1. Sr8Sc (I4/mmm): r2SCAN meta-GGA energy above the convex hull 130 meV per atom, cohesive energy per atom 1.91 eV per atom, electronic density of states at the Fermi level N(EF) 1.13 per eV per atom, bare Sommerfeld coefficient 24.03 mJ/(mol K²), ρ 2.64 g cm⁻³
2. Ag2Au9Ga4 (P-3m1): r2SCAN meta-GGA energy above the convex hull 81 meV per atom, cohesive energy per atom 3.26 eV per atom, electronic density of states at the Fermi level N(EF) 0.33 per eV per atom, bare Sommerfeld coefficient 11.7 mJ/(mol K²), ρ 13.91 g cm⁻³, formation enthalpy with spin-orbit coupling -0.072 eV per atom
3. Ni8SiP2 (Immm): r2SCAN meta-GGA energy above the convex hull 57 meV per atom, cohesive energy per atom 4.84 eV per atom, electronic density of states at the Fermi level N(EF) 0.55 per eV per atom, bare Sommerfeld coefficient 14.2 mJ/(mol K²), ρ 7.90 g cm⁻³
4. Zr2MnPd (P4/mmm): r2SCAN meta-GGA energy above the convex hull 64 meV per atom, cohesive energy per atom 5.03 eV per atom, electronic density of states at the Fermi level N(EF) 0.60 per eV per atom, bare Sommerfeld coefficient 5.64 mJ/(mol K²), ρ 7.66 g cm⁻³
5. HfCuGe (Pnma): r2SCAN meta-GGA energy above the convex hull 16 meV per atom, cohesive energy per atom 5.25 eV per atom, electronic density of states at the Fermi level N(EF) 0.40 per eV per atom, bare Sommerfeld coefficient 2.79 mJ/(mol K²), ρ 11.1 g cm⁻³, formation enthalpy with spin-orbit coupling -0.532 eV per atom
6. Zr8Sn2C3N3 (P-3m1): r2SCAN meta-GGA energy above the convex hull 44 meV per atom, cohesive energy per atom 6.85 eV per atom, electronic density of states at the Fermi level N(EF) 0.28 per eV per atom, bare Sommerfeld coefficient 10.4 mJ/(mol K²), ρ 7.19 g cm⁻³, formation enthalpy with spin-orbit coupling -1.268 eV per atom
7. PdCr2Ta4Se12 (C2/m): r2SCAN+rVV10 energy above the convex hull 61 meV per atom, cohesive energy per atom 4.89 eV per atom, electronic density of states at the Fermi level N(EF) 0.25 per eV per atom, bare Sommerfeld coefficient 11.2 mJ/(mol K²), ρ 7.40 g cm⁻³, formation enthalpy with spin-orbit coupling -0.800 eV per atom
8. CuAu2SnTe4 (I-42m): r2SCAN+rVV10 energy above the convex hull 64 meV per atom, cohesive energy per atom 3.23 eV per atom, electronic density of states at the Fermi level N(EF) 0.43 per eV per atom, bare Sommerfeld coefficient 8.00 mJ/(mol K²), ρ 7.58 g cm⁻³, formation enthalpy with spin-orbit coupling -0.070 eV per atom
9. La2ScPt4Si3 (P-4m2): r2SCAN meta-GGA energy above the convex hull 66 meV per atom, cohesive energy per atom 6.05 eV per atom, electronic density of states at the Fermi level N(EF) 0.73 per eV per atom, bare Sommerfeld coefficient 17.2 mJ/(mol K²), ρ 10.26 g cm⁻³, formation enthalpy with spin-orbit coupling -1.179 eV per atom
10. La2Pd6Zn (P-3m1): r2SCAN meta-GGA energy above the convex hull 19 meV per atom, cohesive energy per atom 4.57 eV per atom, electronic density of states at the Fermi level N(EF) 0.26 per eV per atom, bare Sommerfeld coefficient 5.40 mJ/(mol K²), ρ 9.57 g cm⁻³
11. Sc4SiSe2 (Cmcm): r2SCAN meta-GGA energy above the convex hull 89 meV per atom, cohesive energy per atom 4.96 eV per atom, electronic density of states at the Fermi level N(EF) 0.63 per eV per atom, bare Sommerfeld coefficient 10.43 mJ/(mol K²), ρ 4.12 g cm⁻³
12. SrRhAuGa2 (P4/nmm): r2SCAN meta-GGA energy above the convex hull 15 meV per atom, cohesive energy per atom 3.98 eV per atom, electronic density of states at the Fermi level N(EF) 0.43 per eV per atom, bare Sommerfeld coefficient 5.00 mJ/(mol K²), ρ 8.67 g cm⁻³, formation enthalpy with spin-orbit coupling -0.721 eV per atom
13. Mg2PtCu (I-4m2): r2SCAN meta-GGA energy above the convex hull 82 meV per atom, cohesive energy per atom 3.73 eV per atom, electronic density of states at the Fermi level N(EF) 0.33 per eV per atom, bare Sommerfeld coefficient 3.16 mJ/(mol K²), ρ 8.34 g cm⁻³, formation enthalpy with spin-orbit coupling -0.457 eV per atom
14. K3CeSn2Se6 (C2/m): r2SCAN+rVV10 energy above the convex hull 56 meV per atom, cohesive energy per atom 3.75 eV per atom, electronic density of states at the Fermi level N(EF) 0.56 per eV per atom, bare Sommerfeld coefficient 15.7 mJ/(mol K²), ρ 4.56 g cm⁻³, formation enthalpy with spin-orbit coupling -1.224 eV per atom
15. TiV4Mo (F-43m): r2SCAN meta-GGA energy above the convex hull 56 meV per atom, cohesive energy per atom 4.84 eV per atom, electronic density of states at the Fermi level N(EF) 1.86 per eV per atom, bare Sommerfeld coefficient 26.40 mJ/(mol K²), ρ 6.71 g cm⁻³
16. Ba2Pd4SnSb3 (P-4m2): r2SCAN meta-GGA energy above the convex hull 0.0 meV per atom, cohesive energy per atom 3.99 eV per atom, electronic density of states at the Fermi level N(EF) 0.50 per eV per atom, bare Sommerfeld coefficient 11.7 mJ/(mol K²), ρ 8.04 g cm⁻³, formation enthalpy with spin-orbit coupling -0.845 eV per atom